Within r2SCAN+D3, Bi2I4O13 (P212121) is found to have a unit-cell volume (Z = 4) of 1183 Å³.

Within MEAM (force field), Pt2Cu (Pnma) is found to have a unit-cell volume of 170.6 Å³ and a number of atoms in the cell of 12.

Within r2SCAN+rVV10+SOC, CaZnBr2 (R-3m) is found to have a unit-cell volume (hexagonal axes, Z = 3) of 418.0 Å³.

ScRuNiIn (F-43m) was studied in r2SCAN+rVV10, where its unit-cell volume (Z = 4) equals 251.3 Å³.

Within DFT-r2SCAN, FeSi-type osmium monosilicide is found to have a unit-cell volume of 107.8 Å³ and a number of formula units Z of 4.

Cs2Ca2PAs (P21/m) was studied in DFT-PBEsol, where its unit-cell volume equals 416.1 Å³ and its number of formula units Z equals 2.

Within HSE06+D3, YSbBr6 (P312) is found to have a unit-cell volume of 261.2 Å³ and a number of formula units Z of 1.

Within DFT-PBEsol, Sr2ScVO6 (P4/mmm) is found to have a unit-cell volume of 122.8 Å³ and a number of formula units Z of 1.

Within DFT-PBEsol, UCu2Si2 (P4/nmm) is found to have a unit-cell volume (Z = 2) of 152.0 Å³ and a volume per atom of 15.20 Å³.

Within PET-OMat-S (machine-learned potential), Hg4STe3 (R3m) is found to have a unit-cell volume (hexagonal axes) of 825.8 Å³, a number of formula units Z of 3 and a volume per atom of 34.41 Å³.

Within DFT-r2SCAN, RbLi3Pa4O12 (Im-3) is found to have a unit-cell volume of 557.6 Å³ and a number of formula units Z of 2.

Within optB88-vdW, CaMgAgInSe4 (I-4) is found to have a unit-cell volume of 475.7 Å³ and a number of atoms in the cell of 16.